PtSbS (P213), compare: mixture
functional: LDA
volume V calculated within the local density approximation (LDA): 19.26 A^3/atom
E_f (LDA): -0.474 eV atom⁻¹

SrSnO3(010) [Pnma] with an AgAlS2(101) [I-42d] overlayer
functional: r2SCAN+rVV10 with HSE06 band edges
ΔE_v (AgAlS2 relative to SrSnO3): 1.26 eV
ΔE_c (AgAlS2 relative to SrSnO3): 0.88 eV

RhBiS (P213)
functional: r²SCAN
S 3p PDOS per atom integrated over occupied states: 4.5
sulfur 3p band centre (filled states only, valence band top at zero): -3.97 eV

Pm2TeS2 (P-3m1)
functional: r2SCAN+rVV10 shifted to the HSE06 gap
remark: 4f levels left out
theoretical offset of the absorption onset above the band gap: 0.51 eV
direct absorption onset at α = 10 μm⁻¹: 3.25 eV
coefficient of direct absorption for 589 nm light: 0.00 per μm
photovoltaic efficiency limit of a 0.5 μm film from direct optical transitions: 5.2 %

Zn2Cu4Ge (Cmmm)
functional: r²SCAN
mean atoms-in-molecules (AIM) charge on Cu: -0.08 e
mean atoms-in-molecules (AIM) charge on Zn: 0.20 e
mean atoms-in-molecules (AIM) charge on Ge: -0.06 e

Sr3SbN (P63/mmc)
functional: r2SCAN+SOC
magnitude of the valence-band spin splitting: 0.00 meV
spin-splitting parameter α of the valence band: 0.00 eV Å
SOC-induced conduction-band spin splitting: 0.00 meV
spin-splitting parameter α of the conduction band: 0.00 eV Å

Ca2NF (Fd-3m), V_N center, growth conditions most conducive to defect formation
functional: r2SCAN with HSE06 band edges
defect formation energy with E_F halfway between the VBM and CBM: 0.15 eV

Ag2Ba2TeSe2 (C2/m)
functional: r2SCAN+rVV10
average electron effective mass: 0.27 m_e